Computed values

Q: What does r2SCAN meta-GGA give for KGeNbO5 [C2/c, #15]?
A: The hole effective mass at 14° from the normal to the bc plane is 2.8 m_e, the m* of holes at 14° from the c-axis is 3.6 m_e and the hole effective mass along [010] is 9.2 m_e.

Q: What does vdW-DF-cx give for Zr4TaN4 [I4/m]?
A: The density of states N(E) averaged over approximately EF ± 0.2 eV is 0.320 states/eV per atom.

Task: estimate the r2SCAN meta-GGA result for SnCdAgCuSe2Te2 [P1, #1].
Answer: average volume per atom 29.0 Å³ per atom

Task: estimate the r2SCAN+U+rVV10 result for WCs2Cl4F2 [C2/m, #12].
Answer: energy above the ground-state hull 11 meV/atom and ρ 4.40 g/cm³

Q: What does r2SCAN+U give for SrMn(BO3)2 [R-3]?
A: The average volume per atom is 10.9 Å³ per atom.

Q: What does r2SCAN's bands fitted to HSE06's (with spin-orbit coupling) give for BiCoZr [F-43m, #216] (temperature: 900, bands: hse06, carriers: holes, doping: 19)?
A: The bandgap of the input band structure (HSE06 with SOC) is 1.24 eV.

Q: What does EAM (force field) give for Ta7Co [Pm-3]?
A: The average volume per atom is 17.7 Å³ per atom.

Q: What does r2SCAN+rVV10 give for molybdenum(VI) oxide [Pc, #7]?
A: The energy above the ground-state hull is 79 meV/atom, the E_coh per atom is 5.65 eV atom⁻¹ and the ρ is 4.76 g/cm³.
Experimentally, MoO3 (orthorhombic, Pnma) has a cohesive energy of 2136 kJ/mol (atomization energy at 0 K) and a density of 4.69 g/cm³.

Q: What does r2SCAN meta-GGA give for BaSnP2O8 [P-3, #147]?
A: The in-plane electron effective mass m*ab is 0.65 m_e and the electron effective mass along c is 0.70 m_e.

Q: What does r2SCAN meta-GGA give for PdVAsO [P4/nmm, #129]?
A: The mean Bader effective charge QB of V is 1.65 e, the mean Bader effective charge QB of Pd is -0.09 e, the mean Bader effective charge QB of As is -0.31 e and the mean Bader effective charge QB of O is -1.25 e.

Q: What does HISS give for Zr2La2O5Te2 [I4/mmm, #139]?
A: The theoretical minimum direct band gap is 2.228 eV and the directionally averaged hole effective mass (harmonic mean) is 0.480 m_e.

Task: estimate the HSE06 hybrid DFT result for the (101) surface of PbTi3O7 [P21/m] (ending in O over Ti, from the bulk band edges).
Answer: surface electron affinity (EA) 3.50 eV

Task: estimate the r2SCAN+U result for CrIn2RbF6 [Pnnm, #58].
Answer: onset of opposite-spin states below the top of the valence band 0.15 eV and absolute difference between majority- and minority-spin CBM energies 0.54 eV

Task: estimate the r2SCAN meta-GGA result for Dy3FeGaSe7 [P63].
Answer: total moment (4f moments not included) 0.00 μB per formula unit

Q: What does r2SCAN meta-GGA give for Al9NiCo2 [Immm, #71]?
A: The g(EF) is 0.29 per eV per atom.

Task: estimate the DFT (PBEsol) result for Sc3Se2S [Immm, #71].
Answer: lowest zone-centre optic mode frequency (negative when imaginary) 83.45 cm⁻¹

Q: What does rev-vdW-DF2 give for a 2D sheet of CoSBr [C2/m, #12] (thickness 1 layer)?
A: The theoretical minimum direct band gap is 0.801 eV.

Task: estimate the the RPA on formation and cohesion (on r2SCAN's orbitals) result for MnBa2O4 [I4/mmm, #139].
Answer: cohesive energy in the random-phase approximation 4.88 eV atom⁻¹

Task: estimate the r2SCAN+rVV10 result for VSbS4 [C2/m, #12].
Answer: modulus of the antimony nuclear quadrupole coupling e²Qq/h 44.3 MHz and maximum antimony nuclear quadrupole resonance (NQR) frequency 12.5 MHz

Task: estimate the r2SCAN meta-GGA result for X2-lutetium oxyorthosilicate (for T = 300 K).
Answer: heat-carrier mean free path (median) 34 nm, v_median of heat-carrying phonons 2.5 km s⁻¹ and κ-weighted median phonon relaxation time 12 ps

Q: What does r2SCAN meta-GGA give for In2PtSc3 [Cmmm, #65]?
A: The average Bader volume of Sc is 12.1 Å^3, the average Bader volume of Pt is 30.6 Å^3 and the average Bader volume of In is 29.1 Å^3.

Q: What does HSE06 hybrid DFT give for a (1 1 0)-oriented surface of Al2Cu2TeSe3 [C2, #5] (terminated by Te over Al, from the bulk band edges)?
A: The VBM depth below vacuum is 5.78 eV.

Task: estimate the r2SCAN meta-GGA result for Zn6PtMg2 [C2/m, #12].
Answer: absorption cross section per particle volume (C_abs/V) for a small sphere immersed in water, 400 to 700 nm 13 μm²/μm³ and absorption cross section per particle volume (C_abs/V) for a small sphere immersed in water, 700 to 1350 nm 3.2 μm²/μm³

Q: What does r2SCAN+U shifted to the HSE06 gap give for sekaninaite (Al4Fe2Si5O18)?
A: The n (E ∥ a, λ = 589 nm) is 1.56, the refractive index n along [010] at λ = 589 nm is 1.57 and the refractive index for 589 nm light polarised parallel to the c-axis is 1.55.
Measurements on Al4Fe2Si5O18 (Cccm) find a refractive index of 1.57 (sekaninaite, orthorhombic, at 589 nm).